r2SCAN+rVV10 run on orthorhombic C3H8ClNO2 (space group P2_12_12_1) finished: nearest-neighbour H–O distance = 1.01 Å, nearest-neighbour H–N distance = 1.03 Å, nearest-neighbour C–H distance = 1.09 Å, nearest-neighbour C–O distance = 1.22 Å, nearest-neighbour H–Cl distance = 1.98 Å
DFT-r2SCAN run on hexagonal Y10Ge3Sb3 (space group P-62m) finished: per-atom electron population of the occupied Sb(5s) states = 1.4, mean energy of the filled antimony 5s states measured from the Fermi level = -10.15 eV, per-atom electron population of the occupied Sb(5p) states = 3.7, mean energy of the filled antimony 5p states measured from the Fermi level = -3.36 eV
r2SCAN+rVV10 with HSE06 band edges run on film of hexagonal Cr2AlC(10-10) on cubic TiNiSn(110) (remark: this method failed a lab check: a barrier's change between two metals on one substrate) finished: Schottky barrier height for electrons = 0.0995 eV, Schottky barrier height for holes = 0.496 eV
DFT-r2SCAN run on rhombohedral intermetallic ScMg3Zn8 (space group R3m) finished: stiffness matrix element C11 = 150 GPa, stiffness matrix element C12 = 44.6 GPa, stiffness matrix element C13 = 40.5 GPa, stiffness matrix element C33 = 157 GPa, stiffness matrix element C44 = 43.8 GPa, stiffness matrix element C14 = -10.9 GPa
r2SCAN+U run on rhombohedral Co2FeGeO6 (space group R3), at 300 K finished: wavenumber below which vibrational modes carry 50% of the heat current = 85 1/cm, wavenumber below which vibrational modes carry 90% of the heat current = 192 1/cm
r2SCAN+U run on Na2NiVF7 (space group Imma) (remark: has imaginary modes) finished: phonon ω_min (imaginary modes negative) = -54 1/cm, highest lattice vibrational frequency = 634 1/cm, highest Γ-point LO phonon wavenumber = 629 1/cm
r2SCAN+U run on trigonal lanthanum indium molybdenum oxide LaInMo2O8 (space group P-3m1) finished: average Bader volume per La atom = 19.8 Å^3, average Bader volume per In atom = 28.1 Å^3, average Bader volume per Mo atom = 11.4 Å^3, average Bader volume per O atom = 19.8 Å^3
PET-OMat-S (machine-learned potential) run on Mg2NiCu3 (space group R-3m) finished: C44 = 40.17 GPa, ν_VRH = 0.305, longitudinal wave speed cL in a polycrystal = 5.216 km/s, transverse wave speed cT in a polycrystalline solid = 2.761 km/s, θD^el = 380.9 K
DFT-r2SCAN run on largely disordered SrZr/a-HfO2 interface, with 7 interfacial O atoms per nm² (remark: a learned potential made the glass; this method failed its lab check) finished: effective gate work function φm,eff = 3.140 eV
r2SCAN+rVV10 run on triclinic PdC10N2H8Br2Cl2 (space group P-1) finished: stiffness matrix element C24 = 2.3 GPa, stiffness matrix element C25 = -2.2 GPa, stiffness matrix element C26 = 1.5 GPa, stiffness matrix element C34 = 5.3 GPa, stiffness matrix element C35 = -10.2 GPa, stiffness matrix element C36 = -4.8 GPa
PET-OMat-S (machine-learned potential) run on tetragonal iron indium selenide Fe2InSe2 (space group I4/mmm) finished: E_f = -0.16 eV per atom
HSEsol run on monoclinic Rh2SiP2Te (space group P2_1) finished: calculated energy gap = 1.11 eV